First-principles data

Calculations on FeSbO2F2 in C2/c, No. 15 (at 300 K) with r2SCAN+U yield a third-order anharmonic force in classically sampled thermal configurations as a percent of the harmonic force of 16, a percentage of the inverse lifetime of heat-carrying phonons due to four-phonon collisions of 6 and a tunnelling contribution as a percentage of thermal conductivity of 6.
Calculations on VW4Se10 in R3m, No. 160 (at 300 K) with r2SCAN+rVV10 yield a third-order anharmonic force in classically sampled thermal configurations as a percent of the harmonic force of 13, a percentage of the inverse lifetime of heat-carrying phonons due to four-phonon collisions of 3 and a tunnelling contribution as a percentage of thermal conductivity of 0.00.
With r2SCAN+rVV10, we obtain for BaP15 in P-1, No. 2 (at 300 K) a third-order anharmonic force in classically sampled thermal configurations as a percent of the harmonic force of 17, a percentage of the inverse lifetime of heat-carrying phonons due to four-phonon collisions of 6 and a tunnelling contribution as a percentage of thermal conductivity of 5.
With DFT-r2SCAN, we obtain for MnInCrS4 in Imma, No. 74 (at 600 K) a third-order anharmonic force in classically sampled thermal configurations as a percent of the harmonic force of 26, a percentage of the inverse lifetime of heat-carrying phonons due to four-phonon collisions of 11 and a tunnelling contribution as a percentage of thermal conductivity of 7.
With DFT-r2SCAN, we obtain for CdGe2O5 in P-1, No. 2 (at 300 K) a third-order anharmonic force in classically sampled thermal configurations as a percent of the harmonic force of 14, a percentage of the inverse lifetime of heat-carrying phonons due to four-phonon collisions of 13 and a tunnelling contribution as a percentage of thermal conductivity of 13.
Calculations on hexagonal zirconium(II) oxide (at 300 K) with DFT-r2SCAN yield a third-order anharmonic force in classically sampled thermal configurations as a percent of the harmonic force of 13, a percentage of the inverse lifetime of heat-carrying phonons due to four-phonon collisions of 2 and a tunnelling contribution as a percentage of thermal conductivity of 0.00.
Calculations on ordered ZnSn0.5Si0.5As2 in I-4, No. 82 (at 300 K) with DFT-r2SCAN yield a third-order anharmonic force in classically sampled thermal configurations as a percent of the harmonic force of 17, a percentage of the inverse lifetime of heat-carrying phonons due to four-phonon collisions of 9 and a tunnelling contribution as a percentage of thermal conductivity of 1.
Calculations on ordered W0.75Mo0.25S2 in P-6m2, No. 187 (at 600 K) with r2SCAN+rVV10 yield a third-order anharmonic force in classically sampled thermal configurations as a percent of the harmonic force of 17, a percentage of the inverse lifetime of heat-carrying phonons due to four-phonon collisions of 9 and a tunnelling contribution as a percentage of thermal conductivity of 0.00.
Calculations on MgMnTiS4 in Imma, No. 74 (at 300 K) with DFT-r2SCAN yield a third-order anharmonic force in classically sampled thermal configurations as a percent of the harmonic force of 21, a percentage of the inverse lifetime of heat-carrying phonons due to four-phonon collisions of 9 and a tunnelling contribution as a percentage of thermal conductivity of 14.
With r2SCAN+U, we obtain for FeGaIrO6 in P-31c (at 300 K) a third-order anharmonic force in classically sampled thermal configurations as a percent of the harmonic force of 14, a percentage of the inverse lifetime of heat-carrying phonons due to four-phonon collisions of 4 and a tunnelling contribution as a percentage of thermal conductivity of 5.
With DFT-r2SCAN, we obtain for Gd2HfO5 in Cmcm (at 600 K) a third-order anharmonic force in classically sampled thermal configurations as a percent of the harmonic force of 20, a percentage of the inverse lifetime of heat-carrying phonons due to four-phonon collisions of 10 and a tunnelling contribution as a percentage of thermal conductivity of 11.
With DFT-r2SCAN, we obtain for Sm3BeCrS7 in P63, No. 173 (at 600 K) a third-order anharmonic force in classically sampled thermal configurations as a percent of the harmonic force of 25, a percentage of the inverse lifetime of heat-carrying phonons due to four-phonon collisions of 8 and a tunnelling contribution as a percentage of thermal conductivity of 20.
Calculations on Na2Pd3O4 in Immm, No. 71 (at 600 K) with DFT-r2SCAN yield a third-order anharmonic force in classically sampled thermal configurations as a percent of the harmonic force of 23, a percentage of the inverse lifetime of heat-carrying phonons due to four-phonon collisions of 15 and a tunnelling contribution as a percentage of thermal conductivity of 3.
With r2SCAN+rVV10, we obtain for CuPt-ordered InAs0.5P0.5 (at 300 K) a third-order anharmonic force in classically sampled thermal configurations as a percent of the harmonic force of 18, a percentage of the inverse lifetime of heat-carrying phonons due to four-phonon collisions of 32 and a tunnelling contribution as a percentage of thermal conductivity of 0.00.
With r2SCAN+rVV10, we obtain for 1T-HfS2 in P-3m1 (at 600 K) a third-order anharmonic force in classically sampled thermal configurations as a percent of the harmonic force of 24, a percentage of the inverse lifetime of heat-carrying phonons due to four-phonon collisions of 11 and a tunnelling contribution as a percentage of thermal conductivity of 2.
With r2SCAN+U, we obtain for CaCoSi4O10 in Ccce, No. 68 (at 300 K) a third-order anharmonic force in classically sampled thermal configurations as a percent of the harmonic force of 14.
With DFT-r2SCAN, we obtain for Y5ScN6 in C2/m (at 600 K) a third-order anharmonic force in classically sampled thermal configurations as a percent of the harmonic force of 15 and a percentage of the inverse lifetime of heat-carrying phonons due to four-phonon collisions of 25.
With DFT-r2SCAN, we obtain for RbBe2PH2 in Cmcm, No. 63 (at 600 K) a third-order anharmonic force in classically sampled thermal configurations as a percent of the harmonic force of 28, a percentage of the inverse lifetime of heat-carrying phonons due to four-phonon collisions of 19 and a tunnelling contribution as a percentage of thermal conductivity of 8.
With r2SCAN+rVV10, we obtain for BaCa2P2 in P-3m1, No. 164 (at 300 K) a third-order anharmonic force in classically sampled thermal configurations as a percent of the harmonic force of 18, a percentage of the inverse lifetime of heat-carrying phonons due to four-phonon collisions of 7 and a tunnelling contribution as a percentage of thermal conductivity of 2.
With r2SCAN+rVV10, we obtain for Ba3In2P4 in C2/c, No. 15 (at 600 K) a third-order anharmonic force in classically sampled thermal configurations as a percent of the harmonic force of 29, a percentage of the inverse lifetime of heat-carrying phonons due to four-phonon collisions of 17 and a tunnelling contribution as a percentage of thermal conductivity of 20.
With r2SCAN+rVV10, we obtain for SrCaMgAsP in Cmc21, No. 36 (at 300 K) a third-order anharmonic force in classically sampled thermal configurations as a percent of the harmonic force of 18, a percentage of the inverse lifetime of heat-carrying phonons due to four-phonon collisions of 4 and a tunnelling contribution as a percentage of thermal conductivity of 4.
Calculations on AlSnO(BO3) in Pnma, No. 62 (at 600 K) with DFT-r2SCAN yield a third-order anharmonic force in classically sampled thermal configurations as a percent of the harmonic force of 17, a percentage of the inverse lifetime of heat-carrying phonons due to four-phonon collisions of 8 and a tunnelling contribution as a percentage of thermal conductivity of 18.
With DFT-r2SCAN, we obtain for antiperovskite Sc3InN in Pm-3m (at 600 K) a third-order anharmonic force in classically sampled thermal configurations as a percent of the harmonic force of 16, a percentage of the inverse lifetime of heat-carrying phonons due to four-phonon collisions of 13 and a tunnelling contribution as a percentage of thermal conductivity of 2.
Calculations on LiUO2(BO3) in P21/c, No. 14 (at 300 K) with DFT-r2SCAN yield a third-order anharmonic force in classically sampled thermal configurations as a percent of the harmonic force of 15, a percentage of the inverse lifetime of heat-carrying phonons due to four-phonon collisions of 16 and a tunnelling contribution as a percentage of thermal conductivity of 9.
Calculations on SrCaCrF7 in Pnma, No. 62 (at 300 K) with r2SCAN+U yield a third-order anharmonic force in classically sampled thermal configurations as a percent of the harmonic force of 19, a percentage of the inverse lifetime of heat-carrying phonons due to four-phonon collisions of 19 and a tunnelling contribution as a percentage of thermal conductivity of 39.
Calculations on MgCd2Se2S in Cmc21, No. 36 (at 300 K) with r2SCAN+rVV10 yield a third-order anharmonic force in classically sampled thermal configurations as a percent of the harmonic force of 23, a percentage of the inverse lifetime of heat-carrying phonons due to four-phonon collisions of 21 and a tunnelling contribution as a percentage of thermal conductivity of 2.
Calculations on PdAs2O6 (palladium(II) metaarsenate) in P-31m, No. 162 (at 300 K) with DFT-r2SCAN yield a third-order anharmonic force in classically sampled thermal configurations as a percent of the harmonic force of 12, a percentage of the inverse lifetime of heat-carrying phonons due to four-phonon collisions of 3 and a tunnelling contribution as a percentage of thermal conductivity of 1.
With DFT-r2SCAN, we obtain for Gd3(BO3)2F3 in C2/c, No. 15 (at 600 K) a third-order anharmonic force in classically sampled thermal configurations as a percent of the harmonic force of 18, a percentage of the inverse lifetime of heat-carrying phonons due to four-phonon collisions of 15 and a tunnelling contribution as a percentage of thermal conductivity of 45.
Calculations on SrCaMgSbP in Cmc21, No. 36 (at 300 K) with r2SCAN+rVV10 yield a third-order anharmonic force in classically sampled thermal configurations as a percent of the harmonic force of 18, a percentage of the inverse lifetime of heat-carrying phonons due to four-phonon collisions of 4 and a tunnelling contribution as a percentage of thermal conductivity of 3.
With r2SCAN+rVV10, we obtain for BAsO3 in P21/c (at 300 K) a third-order anharmonic force in classically sampled thermal configurations as a percent of the harmonic force of 13, a percentage of the inverse lifetime of heat-carrying phonons due to four-phonon collisions of 21 and a tunnelling contribution as a percentage of thermal conductivity of 12.
Calculations on La2O2Te (lanthanum oxytelluride) in I4/mmm, No. 139 (at 600 K) with DFT-r2SCAN yield a third-order anharmonic force in classically sampled thermal configurations as a percent of the harmonic force of 20, a percentage of the inverse lifetime of heat-carrying phonons due to four-phonon collisions of 20 and a tunnelling contribution as a percentage of thermal conductivity of 4.
Calculations on BiTeCl in P63mc (at 300 K) with r2SCAN+rVV10 yield a third-order anharmonic force in classically sampled thermal configurations as a percent of the harmonic force of 19, a percentage of the inverse lifetime of heat-carrying phonons due to four-phonon collisions of 13 and a tunnelling contribution as a percentage of thermal conductivity of 2.